DFT results

Compound & Symmetry & Method & Mean interband ε2 from 800 to 2500 nm \\
\hline
Al$_{3}$Ir$_{4}$Sc & P4/mmm, #123 & DFT-r2SCAN & 31 \\